Formula	Space group	Functional	Remark	Result
SrSn3Te4	#123	r²SCAN+SOC	The undoped crystal's own electrons and holes change the coefficient by 10 μV/K or more up to 10¹⁸ per cm³ at 600 K and up to 10¹⁹ at 900 K, and the second set's often at heavier doping and lower temperature too. Those values hang on the gap, and on giving electrons and holes the same relaxation time. r2SCAN usually makes a gap too narrow. HSE06 gives these bands a gap of 0.29 eV	ratio of electrical conductivity to relaxation time at room temperature without doping 0.045 ×10¹⁸ per Ω m s; ratio of electrical conductivity to relaxation time at 600 K without doping 0.57 ×10¹⁸ per Ω m s; ratio of electrical conductivity to relaxation time at 900 K without doping 2.2 ×10¹⁸ per Ω m s
La2AuAs2O	#12	r²SCAN+SOC	The undoped crystal's own electrons and holes change the coefficient by 10 μV/K or more up to 10¹⁹ per cm³ at 300 K, up to 10²⁰ at 600 K and up to 10²⁰ at 900 K, and the second set's often at heavier doping and lower temperature too. Those values, of which some even have their sign reversed, hang on the gap, and on giving electrons and holes the same relaxation time. r2SCAN usually makes a gap too narrow. HSE06 gives these bands a gap of 0.27 eV	intrinsic conductivity per unit relaxation time (σ/τ) along the best-conducting principal axis at room temperature 0.44 ×10¹⁸ per Ω m s; intrinsic conductivity per unit relaxation time (σ/τ) along the best-conducting principal axis at T = 600 K 3.0 ×10¹⁸ per Ω m s; intrinsic conductivity per unit relaxation time (σ/τ) along the best-conducting principal axis at T = 900 K 7.1 ×10¹⁸ per Ω m s; second-largest eigenvalue of the σ/τ tensor at zero doping and 300 K 0.26 ×10¹⁸ per Ω m s; second-largest eigenvalue of the σ/τ tensor at zero doping and 600 K 2.6 ×10¹⁸ per Ω m s; second-largest eigenvalue of the σ/τ tensor at zero doping and 900 K 6.6 ×10¹⁸ per Ω m s
Ga2SnTe	#122	HSE06+SOC	-	ratio of electrical conductivity to relaxation time at room temperature without doping 1.8e-05 ×10¹⁸ per Ω m s; ratio of electrical conductivity to relaxation time at 600 K without doping 0.011 ×10¹⁸ per Ω m s; ratio of electrical conductivity to relaxation time at 900 K without doping 0.13 ×10¹⁸ per Ω m s
Cu9SbAs2S12	#121	r²SCAN+SOC	The undoped crystal's own electrons and holes change the coefficient by 10 μV/K or more up to 10²⁰ per cm³ at 300 K, up to 10²⁰ at 600 K and up to 10²¹ at 900 K, and the second set's often at heavier doping and lower temperature too. Those values hang on the overlap, and on giving electrons and holes the same relaxation time. r2SCAN can close a real gap. HSE06 gives these bands a gap of 0.62 eV	ratio of electrical conductivity to relaxation time at room temperature without doping 5.6 ×10¹⁸ per Ω m s; ratio of electrical conductivity to relaxation time at 600 K without doping 9.9 ×10¹⁸ per Ω m s; ratio of electrical conductivity to relaxation time at 900 K without doping 15 ×10¹⁸ per Ω m s